zirconium nitride (100)/lanthanum tristannide (100), coincidence cell 3
functional: r²SCAN+rVV10
ideal work of separation (W_sep): 1.61 J/m²
shortest interatomic distance across the interface: 3.09 Å
interfacial contact potential: -2.35 eV

niobium(110) bonded to zirconia(001) (baddeleyite type)
functional: r²SCAN+rVV10
remark: this method failed a lab check: a work of adhesion's change between two substrates
separation work: 2.42 J/m²
adhesion energy Wad (capped at twice the metal's surface energy): 2.42 J/m²
angle of contact: 91.3 °